Simulation summary

According to DFT (r2SCAN), SrNi2In9 (space group P6/mmm) has a modulus of rigidity (G) of 15.1 GPa, an E of 41.8 GPa, a Poisson's ratio of 0.38, a mass density of 7.24 g cm⁻³, a hydrostatic bulk modulus of 57.2 GPa and a universal anisotropy index (5G_V/GR + KV/KR − 6) of 1.1. At the DFT (r2SCAN) level, monoclinic bismuth scandate shows a bulk modulus B of 98 GPa. At the r2SCAN+rVV10 shifted to the HSE06 gap level, chalcanthite (CuSO4·5H2O) shows an optical absorption edge at 1 μm⁻¹ (direct transitions only) of 4.58 eV, a calculated blueshift of the absorption onset from the bandgap of 0.01 eV, an optical absorption edge at 10 μm⁻¹ (direct transitions only) of 6.91 eV, a 589 nm absorption coefficient due to k-conserving transitions of 0.00 per μm and a limiting efficiency of a 0.5-micrometre-thick solar cell based on the direct absorption spectrum of 0.0 %. According to DFT (r2SCAN), Mn4Co8Ga3Si (space group R-3m) has a mean atomic volume of 11.3 Å³/atom. According to r2SCAN with HSE06 band edges, interstitial Fe in zinc-blende GaAs (space group F-43m) (in the growth that favours it most) has a defect formation energy of the +1 charge state for EF at the valence band edge of 1.75 eV, a defect formation energy of the 0 charge state for EF at the valence band edge of 2.76 eV and a defect formation energy of the -1 charge state for EF at the valence band edge of 5.09 eV. According to r2SCAN + SOC, electrons in CuSe2Cl (space group P21/c) (remark: The undoped crystal's own electrons and holes change the coefficient by 10 μV/K or more up to 10¹⁸ per cm³ at 600 K and up to 10¹⁹ at 900 K, and the second set's often at heavier doping and lower temperature too. Those values hang on the gap, and on giving electrons and holes the same relaxation time. r2SCAN usually makes a gap too narrow) has a maximum PF/τ at room temperature of 4.1 ×10¹⁰ W/(m K² s), a maximum PF/τ at 600 K of 11 ×10¹⁰ W/(m K² s) and a maximum PF/τ at 900 K of 18 ×10¹⁰ W/(m K² s). At the r2SCAN+U level, Y2CoGeO6 (space group P21/c) (at 300 K) shows a 50% quantile of the κL-weighted phonon frequency distribution of 74 1/cm and a 90% quantile of the κL-weighted phonon frequency distribution of 210 1/cm. At the RPA@r2SCAN level, SbAs5 (space group Cm) (remark: doubtful: it includes the strain energy of another functional's geometry) shows a ΔHf of 0.03 eV/atom. According to r2SCAN+rVV10, barium tritelluride (space group P-42_1m) has a modulus of rigidity (G) of 20 GPa and an E of 49 GPa. At the DFT (LDA) level, ordered Al0.5Ga0.5 (space group R-3m) shows a wavenumber of the lowest-lying optical phonon at the Brillouin zone centre (negative if imaginary) of 92.56 1/cm. According to PET-OMat-S (machine-learned potential), a neutral Zr vacancy in YSc2ZrSb2 (space group I4mm) (30-atom cell, from the pure elements) has a ΔEf of 1.37 eV. At the r2SCAN+rVV10 level, Ba2AlGeP (space group P2_1/m) (at 300 kelvin) shows a κL of 2.3 W m-1 K-1, an isotopically pure lattice thermal conductivity of 2.3 W m-1 K-1, a lattice contribution to the thermal conductivity with 100 nm grains of 1.6 W m-1 K-1, a thermal diffusivity of the lattice of 1.9 mm²/s, a CV/V of 1.20 MJ/(m³ K) and a heat-capacity-weighted anharmonic linewidth (% of frequency) of 1.6. According to r2SCAN+rVV10, potassium trichlorostannate (space group R3c) has a mean atomic volume of 30.6 Å³/atom. According to r2SCAN+rVV10, TlPu3Br8 (space group R-3m) has a ΔHf of -1.68 eV/atom. According to DFT (r2SCAN), La2CuSn6 (space group Amm2) has a modulus of rigidity (G) of 40.9 GPa, an E of 101 GPa, a Poisson's ratio of 0.23, a mass density of 7.18 g cm⁻³, a hydrostatic bulk modulus of 62.1 GPa and a universal anisotropy index (5G_V/GR + KV/KR − 6) of 0.15. At the PET-MAD-S 1.6 (machine-learned potential) level, TaTiNbMo3 (space group Cm) shows a relative energy E_rel (reference: P2/m ordering) of -1.422 meV atom⁻¹.